Compound & Symmetry & System & Functional & Remark & Result \\
\hline
Cu$_{3}$AsSe$_{4}$ & Pmn2$_{1}$, No. 31 & neutral V$_{\mathrm{Cu}}$ (site 1 of 2), 32-atom cell, from the pure elements & HSE06 & doubtful: it includes the strain energy of another functional's geometry & E$_{f}$ 0.89 eV \\
Fe3Ni3Al2 & Pmmm & - & r2SCAN & - & aluminum site moment -0.05 μ_B \\
ZrNp$_{2}$Rb$_{2}$S$_{6}$ & C2/m, No. 12 & - & r²SCAN+rVV10 & - & energy above the convex hull 19 meV/atom; cohesive energy (E$_{coh}$) 5.17 eV atom⁻¹; crystallographic density D$_{x}$ 4.83 g/cm^3; SOC-corrected formation energy -1.866 eV atom⁻¹ \\
Ga$_{2}$(TeO$_{3}$)$_{3}$·3H$_{2}$O & R3c, No. 161 & - & r2SCAN & - & 5s orbital population per Te atom (occupied states) 1.4; centre of gravity of the occupied Te 5s states with respect to the top of the valence band -7.72 eV; 5p orbital population per Te atom (occupied states) 1.9; centre of gravity of the occupied Te 5p states with respect to the top of the valence band -3.63 eV; 2p orbital population per O atom (occupied states) 5.0; centre of gravity of the occupied O 2p states with respect to the top of the valence band -2.70 eV \\
Cu2CdSiTe2Se2 & C2 & - & r2SCAN & - & E$_{form}$ -0.34 eV atom⁻¹ \\
InSr$_{2}$SbP & P2$_{1}$/m, No. 11 & recoil-free γ-ray resonance absorption by antimony-121 & r²SCAN+rVV10 & - & δ$_{IS}$ (Sb, rel. to InSb) 0.40 mm/s; quadrupole coupling eQV_zz at the Sb site 7.70 mm/s; EFG tensor eigenvalue V$_{zz}$ for Sb -17.6 ×10²¹ V/m²; Sb-site field-gradient asymmetry parameter 0.06 \\
In$_{2}$Cu$_{2}$Te$_{3}$S & C2, No. 5 & at 300 K & r²SCAN+rVV10 & - & cubic anharmonic force as a percentage of the harmonic force at classical thermal displacements 23; percentage of the inverse lifetime of heat-carrying phonons due to four-phonon collisions 15; percentage contribution of tunneling to thermal conductivity 1 \\
PuPtH6 & R-3m & - & r2SCAN & - & Pt–H nearest-neighbor distance 1.65 Å; Pu–H nearest-neighbor distance 2.56 Å \\
YCu2Sn2 & P4/nmm & - & PET-OMat-S (machine-learned potential) & - & E$_{form}$ -0.36 eV atom⁻¹ \\
InSc$_{4}$GeC$_{2}$ & P$\bar{6}$m2, No. 187 & (11$\bar{2}$0) surface plane, 4.9 Å film & PBEsol & - & E$_{surf}$ 1.61 J m-2 \\
Ru$_{4}$CrNb$_{3}$ & Im$\bar{3}$m, No. 229 & - & PET-OMat-S (machine-learned potential) & - & lowest ω$_{opt}$(Γ) (< 0 if imaginary) -57.99 cm-1 \\
VMnSbO$_{6}$ & Pbcn, No. 60 & - & r²SCAN+U & - & ⟨μ$_{spin}$(Mn)⟩ including induced moments 5 μ_B \\